First-principles data

| formula | symmetry | system | functional | remark | formation energy [eV per atom] | expt. |
|---|---|---|---|---|---|---|
| Ag3In2 | C2/m | - | r2SCAN+SOC | doubtful: it includes the strain energy of another functional's geometry | 0.03 | - |
| Ni₁₂GaSb₃ | P4/mmm | - | r2SCAN | - | -0.14 | - |
| CdZrN₂ | R3̄m | - | MACE-MPA-0 (machine-learned potential) | - | -0.71 | - |
| Co₂B | Cmcm | - | r2SCAN | - | -0.08 | - |
| Ti₁₃N₁₆ | I4̄3m | - | r2SCAN | - | -1.75 | - |
| Ca₂Pt₄AuGa₃ | P4̄m2 | - | r2SCAN | - | -0.85 | - |
| CrB-type VB | Cmcm | - | r2SCAN | - | -0.92 | formation enthalpy -138.49 kJ/mol (298 K) |
| Mg3InN3 | Pnma | - | r2SCAN | - | -0.66 | - |
| NbSi₃C₂Ge₂ | P4̄m2 | - | SevenNet-l3i5 (machine-learned potential) | - | 0.13 | - |
| SnGeS₂ | R3̄m | - | PET-OMAD-S (machine-learned potential) | - | -0.36 | - |
| ZrTiS₄ | Imma | - | SCAN | doubtful: it includes the strain energy of another functional's geometry | -1.68 | - |
| Pd2Pt4Sn | P1 | - | r2SCAN | - | -0.21 | - |
| ScPdSn | P6̄2c | - | r2SCAN | - | -0.88 | - |
| LaFe₄B₄ | P4₂/n | - | r2SCAN | - | -0.28 | - |
| Y3Au3Ga8 | C2/m | - | r2SCAN | - | -0.61 | - |
| ScCrO₄ | I4₁/amd | initial structure: I41/amd | r2SCAN | - | -2.67 | - |